* Ru2PdZn9 (P4/mmm, #123): r2SCAN plasma frequency ω_p 4.08 eV, RMS Fermi velocity 4.10 ×10⁵ m/s, product of electrical resistivity ρ and carrier mean free path λ 13.7 ×10⁻¹⁶ Ω m², ħω_p,min 3.70 eV, ω_p,max 4.26 eV, ρλ product along the best axis 12.8 ×10⁻¹⁶ Ω m²
* LaHfNi2Al4 (Amm2, #38): r2SCAN plasma frequency ω_p 3.05 eV, RMS Fermi velocity 3.84 ×10⁵ m/s, product of electrical resistivity ρ and carrier mean free path λ 22.4 ×10⁻¹⁶ Ω m², ħω_p,min 2.01 eV, ω_p,max 3.49 eV, ρλ product along the best axis 18.0 ×10⁻¹⁶ Ω m²
* MgRhZn2 (I4/mmm, #139): r2SCAN plasma frequency ω_p 5.78 eV, RMS Fermi velocity 7.26 ×10⁵ m/s, product of electrical resistivity ρ and carrier mean free path λ 11.0 ×10⁻¹⁶ Ω m², ħω_p,min 5.56 eV, ω_p,max 5.89 eV, ρλ product along the best axis 11.0 ×10⁻¹⁶ Ω m²
* Ba2Cu3Ge5 (Ibam, #72): r2SCAN plasma frequency ω_p 3.46 eV, RMS Fermi velocity 5.45 ×10⁵ m/s, product of electrical resistivity ρ and carrier mean free path λ 24.5 ×10⁻¹⁶ Ω m², ħω_p,min 2.71 eV, ω_p,max 3.93 eV, ρλ product along the best axis 18.6 ×10⁻¹⁶ Ω m²
* MnTe2 (Pnnm, #58): r2SCAN plasma frequency ω_p 1.33 eV, RMS Fermi velocity 3.58 ×10⁵ m/s, product of electrical resistivity ρ and carrier mean free path λ 112 ×10⁻¹⁶ Ω m², ħω_p,min 0.90 eV, ω_p,max 1.52 eV, ρλ product along the best axis 90.2 ×10⁻¹⁶ Ω m²
* PdTeSe2 (P2/c): r2SCAN plasma frequency ω_p 4.49 eV, RMS Fermi velocity 6.06 ×10⁵ m/s, product of electrical resistivity ρ and carrier mean free path λ 16.3 ×10⁻¹⁶ Ω m², ħω_p,min 3.47 eV, ω_p,max 5.56 eV, ρλ product along the best axis 11.8 ×10⁻¹⁶ Ω m²
* LaCu4In8 (I4/mmm, #139): r2SCAN plasma frequency ω_p 4.91 eV, RMS Fermi velocity 7.34 ×10⁵ m/s, product of electrical resistivity ρ and carrier mean free path λ 15.9 ×10⁻¹⁶ Ω m², ħω_p,min 4.88 eV, ω_p,max 4.96 eV, ρλ product along the best axis 15.6 ×10⁻¹⁶ Ω m²
* Ca4PdAu (C2/c, #15): r2SCAN plasma frequency ω_p 2.93 eV, RMS Fermi velocity 4.31 ×10⁵ m/s, product of electrical resistivity ρ and carrier mean free path λ 26.5 ×10⁻¹⁶ Ω m², ħω_p,min 2.48 eV, ω_p,max 3.54 eV, ρλ product along the best axis 18.9 ×10⁻¹⁶ Ω m²
* SrMnGa2Ge (P4/mmm, #123): r2SCAN plasma frequency ω_p 3.04 eV, RMS Fermi velocity 4.96 ×10⁵ m/s, product of electrical resistivity ρ and carrier mean free path λ 27.2 ×10⁻¹⁶ Ω m², ħω_p,min 2.74 eV, ω_p,max 3.57 eV, ρλ product along the best axis 20.6 ×10⁻¹⁶ Ω m²
* Ti8C4N3 (C2/m): r2SCAN plasma frequency ω_p 3.55 eV, RMS Fermi velocity 4.17 ×10⁵ m/s, product of electrical resistivity ρ and carrier mean free path λ 17.7 ×10⁻¹⁶ Ω m², ħω_p,min 3.31 eV, ω_p,max 3.85 eV, ρλ product along the best axis 15.9 ×10⁻¹⁶ Ω m²
* CaPtAu (Imma, #74): r2SCAN plasma frequency ω_p 3.85 eV, RMS Fermi velocity 6.35 ×10⁵ m/s, product of electrical resistivity ρ and carrier mean free path λ 22.0 ×10⁻¹⁶ Ω m², ħω_p,min 3.53 eV, ω_p,max 4.10 eV, ρλ product along the best axis 20.7 ×10⁻¹⁶ Ω m²
* LaPt2Al (P63/mmc, #194): r2SCAN plasma frequency ω_p 4.64 eV, RMS Fermi velocity 6.04 ×10⁵ m/s, product of electrical resistivity ρ and carrier mean free path λ 14.8 ×10⁻¹⁶ Ω m², ħω_p,min 4.08 eV, ω_p,max 4.90 eV, ρλ product along the best axis 13.6 ×10⁻¹⁶ Ω m²
* Cr2FeGe (Ama2, #40): r2SCAN plasma frequency ω_p 2.13 eV, RMS Fermi velocity 2.09 ×10⁵ m/s, product of electrical resistivity ρ and carrier mean free path λ 25.1 ×10⁻¹⁶ Ω m², ħω_p,min 2.07 eV, ω_p,max 2.21 eV, ρλ product along the best axis 22.4 ×10⁻¹⁶ Ω m²
* Ti3NiRh2Ga3 (P-62m, #189): r2SCAN plasma frequency ω_p 1.49 eV, RMS Fermi velocity 2.52 ×10⁵ m/s, product of electrical resistivity ρ and carrier mean free path λ 56.8 ×10⁻¹⁶ Ω m², ħω_p,min 0.79 eV, ω_p,max 2.33 eV, ρλ product along the best axis 24.4 ×10⁻¹⁶ Ω m²
* W6Mo3Cr (P21/m): r2SCAN plasma frequency ω_p 5.84 eV, RMS Fermi velocity 6.31 ×10⁵ m/s, product of electrical resistivity ρ and carrier mean free path λ 9.68 ×10⁻¹⁶ Ω m², ħω_p,min 5.68 eV, ω_p,max 6.06 eV, ρλ product along the best axis 8.92 ×10⁻¹⁶ Ω m²
* Sr2Ca3Pd2 (C2/m, #12): r2SCAN plasma frequency ω_p 2.36 eV, RMS Fermi velocity 4.01 ×10⁵ m/s, product of electrical resistivity ρ and carrier mean free path λ 38.0 ×10⁻¹⁶ Ω m², ħω_p,min 2.15 eV, ω_p,max 2.57 eV, ρλ product along the best axis 34.3 ×10⁻¹⁶ Ω m²
* Hf2Co12P7 (P-6, #174): r2SCAN plasma frequency ω_p 0.81 eV, RMS Fermi velocity 1.01 ×10⁵ m/s, product of electrical resistivity ρ and carrier mean free path λ 92.4 ×10⁻¹⁶ Ω m², ħω_p,min 0.78 eV, ω_p,max 0.87 eV, ρλ product along the best axis 64.5 ×10⁻¹⁶ Ω m²
* Ni3Pd2Pt (P-1, #2): r2SCAN plasma frequency ω_p 4.80 eV, RMS Fermi velocity 3.53 ×10⁵ m/s, product of electrical resistivity ρ and carrier mean free path λ 10.3 ×10⁻¹⁶ Ω m², ħω_p,min 4.31 eV, ω_p,max 5.11 eV, ρλ product along the best axis 9.02 ×10⁻¹⁶ Ω m²
* Mg6Rh2Ag (P-3m1, #164): r2SCAN plasma frequency ω_p 5.51 eV, RMS Fermi velocity 6.40 ×10⁵ m/s, product of electrical resistivity ρ and carrier mean free path λ 11.3 ×10⁻¹⁶ Ω m², ħω_p,min 5.24 eV, ω_p,max 5.64 eV, ρλ product along the best axis 10.9 ×10⁻¹⁶ Ω m²
* InCr(BF4)2 (C2/m, #12): r2SCAN+U plasma frequency ω_p 0.70 eV, RMS Fermi velocity 1.25 ×10⁵ m/s, ħω_p,min 0.06 eV, ω_p,max 1.15 eV
* TiCoPt2 (I4/mmm, #139): r2SCAN plasma frequency ω_p 4.62 eV, RMS Fermi velocity 5.16 ×10⁵ m/s, product of electrical resistivity ρ and carrier mean free path λ 13.1 ×10⁻¹⁶ Ω m², ħω_p,min 4.12 eV, ω_p,max 5.48 eV, ρλ product along the best axis 8.92 ×10⁻¹⁶ Ω m²
* Ti8FeZn3 (P4/mmm, #123): r2SCAN plasma frequency ω_p 3.30 eV, RMS Fermi velocity 2.92 ×10⁵ m/s, product of electrical resistivity ρ and carrier mean free path λ 14.1 ×10⁻¹⁶ Ω m², ħω_p,min 1.86 eV, ω_p,max 3.82 eV, ρλ product along the best axis 10.5 ×10⁻¹⁶ Ω m²
* HfRhIrCu (Pmmm): r2SCAN plasma frequency ω_p 4.25 eV, RMS Fermi velocity 3.27 ×10⁵ m/s, product of electrical resistivity ρ and carrier mean free path λ 10.4 ×10⁻¹⁶ Ω m², ħω_p,min 3.24 eV, ω_p,max 4.94 eV, ρλ product along the best axis 7.98 ×10⁻¹⁶ Ω m²
* BaRhIn3 (Cmmm, #65): r2SCAN plasma frequency ω_p 3.35 eV, RMS Fermi velocity 5.07 ×10⁵ m/s, product of electrical resistivity ρ and carrier mean free path λ 23.8 ×10⁻¹⁶ Ω m², ħω_p,min 3.02 eV, ω_p,max 3.86 eV, ρλ product along the best axis 18.5 ×10⁻¹⁶ Ω m²
* BaMg5Ge2 (Immm, #71): r2SCAN plasma frequency ω_p 1.85 eV, RMS Fermi velocity 3.60 ×10⁵ m/s, product of electrical resistivity ρ and carrier mean free path λ 56.7 ×10⁻¹⁶ Ω m², ħω_p,min 1.53 eV, ω_p,max 2.03 eV, ρλ product along the best axis 45.9 ×10⁻¹⁶ Ω m²
* CaMn3Ga4O12 (Im-3, #204): r2SCAN+U plasma frequency ω_p 1.26 eV, RMS Fermi velocity 1.38 ×10⁵ m/s, product of electrical resistivity ρ and carrier mean free path λ 45.0 ×10⁻¹⁶ Ω m², transport spin polarisation 100 %
* Hf2MoCr3 (R-3m): r2SCAN plasma frequency ω_p 2.35 eV, RMS Fermi velocity 2.41 ×10⁵ m/s, product of electrical resistivity ρ and carrier mean free path λ 23.8 ×10⁻¹⁶ Ω m², ħω_p,min 2.15 eV, ω_p,max 2.69 eV, ρλ product along the best axis 20.3 ×10⁻¹⁶ Ω m²
* BaMgPdAl (R3m, #160): r2SCAN plasma frequency ω_p 4.39 eV, RMS Fermi velocity 5.41 ×10⁵ m/s, product of electrical resistivity ρ and carrier mean free path λ 15.6 ×10⁻¹⁶ Ω m², ħω_p,min 1.88 eV, ω_p,max 5.21 eV, ρλ product along the best axis 11.7 ×10⁻¹⁶ Ω m²
* Ba7PtAu3 (Cm, #8): r2SCAN plasma frequency ω_p 1.58 eV, RMS Fermi velocity 2.30 ×10⁵ m/s, product of electrical resistivity ρ and carrier mean free path λ 48.2 ×10⁻¹⁶ Ω m², ħω_p,min 1.48 eV, ω_p,max 1.67 eV, ρλ product along the best axis 46.3 ×10⁻¹⁶ Ω m²
* ScCu4ZnGa2 (R-3m): r2SCAN plasma frequency ω_p 6.27 eV, RMS Fermi velocity 7.05 ×10⁵ m/s, product of electrical resistivity ρ and carrier mean free path λ 9.19 ×10⁻¹⁶ Ω m², ħω_p,min 6.19 eV, ω_p,max 6.44 eV, ρλ product along the best axis 8.72 ×10⁻¹⁶ Ω m²
* KCa(CO3)2 (C2/c): r2SCAN plasma frequency ω_p 0.82 eV, RMS Fermi velocity 1.00 ×10⁵ m/s, product of electrical resistivity ρ and carrier mean free path λ 79.7 ×10⁻¹⁶ Ω m², ħω_p,min 0.40 eV, ω_p,max 1.07 eV, ρλ product along the best axis 49.4 ×10⁻¹⁶ Ω m²
* TlBa2CuO5 (P4/mmm, #123): r2SCAN plasma frequency ω_p 2.24 eV, RMS Fermi velocity 2.75 ×10⁵ m/s, product of electrical resistivity ρ and carrier mean free path λ 30.0 ×10⁻¹⁶ Ω m², ħω_p,min 0.81 eV, ω_p,max 2.68 eV, ρλ product along the best axis 21.3 ×10⁻¹⁶ Ω m²